First-principles data

Calculations on hole transport in hexagonal lanthanum trihydroxide with r2SCAN+SOC yield a maximum S²σ/τ at 300 K of 4.9 ×10¹⁰ W/(m K² s), a maximum S²σ/τ at 600 K of 13 ×10¹⁰ W/(m K² s) and a maximum S²σ/τ at 900 K of 21 ×10¹⁰ W/(m K² s).
With r2SCAN, we obtain for Ag1 Ni2 Si4 [R-3m] a 450 nm reflectance of 49 %, a 550 nm reflectance of 48 %, a 633 nm reflectance of 46 % and a 650 nm reflectance of 45 %.
Calculations on O6 P2 Pd1 [Pmna] with r2SCAN yield a calculated band-gap energy of 2.21 eV.
Calculations on Mn1 O1 Se1 Sr1 [P2_1/m] with r2SCAN yield an elastic constant C11 of 57.3 GPa, an elastic constant C12 of 26.0 GPa, an elastic constant C13 of 30.7 GPa, an elastic constant C22 of 86.2 GPa, an elastic constant C23 of 39.3 GPa and an elastic constant C33 of 56.5 GPa.